First-principles data

* Sc4YN5 in I4/m, No. 87: r2SCAN meta-GGA conventional cell volume (20 atoms) 242.8 Å³, volume per atom 12.14 Å³
* Al3Si in P2/c, No. 13: r2SCAN meta-GGA volume of the unit cell 555.5 Å³, number of formula units Z 8
* ordered In0.25Ga0.75S in R3m, No. 160: r2SCAN+D3(BJ) volume of the unit cell (hexagonal axes, 24 atoms) 543.8 Å³
* SnSmCsS3 in P2_1/m, No. 11: r2SCAN+rVV10 unit-cell volume (Z = 2) 386.6 Å³
* Cd2Mg2KAs3 in R-3m, No. 166: DFT (PBEsol) volume of the conventional unit cell (hexagonal axes, 24 atoms) 603.8 Å³
* Ti3Hf2N5 in C2/m, No. 12: PET-OMat-S (machine-learned potential) unit-cell volume 211.1 Å³, number of formula units Z 2, volume per atom 10.55 Å³
* Pb2MgGeSe2S2 in C2: PET-OMat-S (machine-learned potential) volume of the unit cell (32 atoms) 791.1 Å³
* AlGaPAs in Pmm2, No. 25: DFT-LDA volume of the conventional unit cell 85.24 Å³, number of formula units Z 1